Calculated properties

monoclinic ordered In0.2Ga0.4Al0.4P in Cm, no. 8; HSE06; calculated smallest direct gap 2.570 eV
hexagonal Mg2NiAl3 intermetallic in P6_3/mmc, no. 194; r2SCAN; bulk modulus 90 GPa
tetragonal ordered CuGa0.5Al0.5S2 in I-42m, no. 121; r2SCAN; elastic constant (C11) 121 GPa; elastic constant (C12) 76.9 GPa; elastic constant (C13) 71.1 GPa; elastic constant (C33) 118 GPa; elastic constant (C44) 51.4 GPa; elastic constant (C66) 55.8 GPa
Fm-3m Au(111) on P-3m1 BaMg2P2(10-11), fit 4; r2SCAN+rVV10 (remark: this method failed a lab check: work of separation); work of separation 1.22 J/m²
orthorhombic RuPtAgAl3 intermetallic in Amm2, no. 38; HISS+SOC; volume 14.6 Å³/atom
monoclinic potassium copper mercury chloride (K2Cu2HgCl6) in C2/m, no. 12; r2SCAN+rVV10 shifted to the HSE06 gap; calculated onset above band gap 0.23 eV; onset of direct absorption at 10 per μm 2.48 eV; direct absorption at 589 nm 3.4 per μm; efficiency of an ideal solar cell 0.5 μm thick by direct absorption 20.4 %
Sr2Ni3Ge5 in Ibam; r2SCAN; interband ε2 (3 eV) 11; interband ε2 (5 eV) 8.5
tetragonal SrHBr in P4/nmm, no. 129, electrons; HSE06 with spin–orbit coupling; Seebeck coefficient at 600 K (doping 1e+18 per cm³) -505 μV/K; Seebeck coefficient at 600 K (doping 1e+19 per cm³) -309 μV/K; Seebeck coefficient at 600 K (doping 1e+20 per cm³) -136 μV/K; Seebeck coefficient at 600 K (doping 1e+21 per cm³) -65 μV/K